Computed values

[DFT-r2SCAN] tetragonal Mg₄Zn₃Sn in No. 123: volume of the unit cell (8 atoms) = 151.1 Å³, volume per atom = 18.89 Å³
[DFT-r2SCAN] cubic ScCu₄Al in No. 216: unit-cell volume (Z = 4) = 327.4 Å³
[PET-OMat-S (machine-learned potential)] HfIrAl2 in Cmcm: volume of the conventional unit cell (Z = 4) = 271.7 Å³, volume per atom = 16.98 Å³
[DFT-PBEsol] Ta10CoIr in C2/m (remark: doubtful: it relaxed to a cell whose proportions differ from the given one's by over 8%): volume of the conventional unit cell (Z = 2) = 399.7 Å³, volume per atom = 16.65 Å³
[DFT-PBEsol] monoclinic CsInCl₂ in No. 15: unit cell volume = 569.1 Å³, number of formula units Z = 4
[r2SCAN+rVV10] rhombohedral Pt₃Au₃Te₈ in No. 166: volume of the unit cell (hexagonal axes) = 1122 Å³, number of atoms in the cell = 42
[DFT-PBEsol] cubic VFe₂Al in No. 225: unit cell volume (Z = 4) = 179.4 Å³
[HSEsol] Ca2Ti3O8 in C2/m: unit-cell volume = 311.0 Å³, number of formula units Z = 2
[DFT-r2SCAN] trigonal MgSc₄N₃F in No. 156: cell volume = 123.6 Å³, number of formula units Z = 1
[HSE06+D3(BJ)] In3GaBi4S4 in P1: unit cell volume = 323.1 Å³, number of formula units Z = 1
[PET-OMAD-S (machine-learned potential)] cubic TaWMo₂ in No. 225: unit cell volume = 254.0 Å³, number of formula units Z = 4
[DFT-HSE06] FePtAl2 in P4/mmm: cell volume = 50.55 Å³, number of atoms in the cell = 4
[GFN1-xTB (tight binding)] Ga3AlPAs3 in R3m: volume of the conventional unit cell (hexagonal axes) = 551.9 Å³, number of formula units Z = 3
[DFT-PBEsol] orthorhombic TaPtSi₂ in No. 31: volume of the conventional unit cell (8 atoms) = 124.5 Å³
[DFT-HSE06] tetragonal Sc₃InS₆ in No. 141: conventional cell volume = 1840 Å³, number of atoms in the cell = 80
[PET-OMat-S (machine-learned potential)] tetragonal Ti₄VIr₃ in No. 139: unit cell volume = 238.0 Å³, number of formula units Z = 2
[AM05] orthorhombic TaNbRh₂Pt₂Zn₂ in No. 21: unit cell volume (16 atoms) = 233.6 Å³, volume per atom = 14.60 Å³
[DFT-PBEsol] trigonal HfWC in No. 156: unit-cell volume = 41.45 Å³, number of atoms in the cell = 3
[DFT-r2SCAN] Li2CaGeO4 in Pmn21: unit-cell volume = 181.3 Å³, number of formula units Z = 2
[DFT-HSE06] tetragonal Zr₄Pd₄In₂BiSb in No. 82: unit cell volume (24 atoms) = 516.8 Å³, volume per atom = 21.54 Å³
[DFT-r2SCAN] BeCo2O4 in Pnma: conventional cell volume (Z = 4) = 226.0 Å³
[DFT-PBEsol] Zr4NiGa in P4/mcc: cell volume = 225.4 Å³, number of formula units Z = 2, volume per atom = 18.79 Å³
[GFN1-xTB (tight binding)] orthorhombic ordered Ga₀.₅Al₀.₅P in No. 25: volume of the unit cell (12 atoms) = 263.2 Å³
[DFT-PBEsol] tetragonal MgCd₄Se₅ in No. 119: conventional cell volume = 556.0 Å³, number of formula units Z = 2
[DFT-PBE] monoclinic TaNi₃: unit cell volume (16 atoms) = 198.2 Å³
[rev-vdW-DF2] rhombohedral Sc₂S₂Se in No. 166: conventional cell volume (hexagonal axes) = 333.2 Å³, number of formula units Z = 3
[DFT-r2SCAN] monoclinic ScGe₃N₅ in No. 11: conventional cell volume = 246.1 Å³, number of atoms in the cell = 18
[MACE-MPA-0 (machine-learned potential)] Pb2HfSnO6 in Imm2: volume of the unit cell = 313.7 Å³, number of formula units Z = 2
[TM] tetragonal Zr₃In₂Al in No. 123: unit cell volume (Z = 1) = 124.0 Å³
[DFT-HSE06] orthorhombic MgPb₂Zn₃Te₆ in No. 25: cell volume (12 atoms) = 423.7 Å³
[SevenNet-0+D3(BJ) (machine-learned potential)] trigonal LaY₂LuO₆ in No. 156: conventional cell volume = 139.2 Å³, number of formula units Z = 1, volume per atom = 13.92 Å³
[DFT-PBEsol] cubic Cs₂NaAlCl₆ in No. 225: volume of the unit cell = 1061 Å³, number of atoms in the cell = 40, volume per atom = 26.53 Å³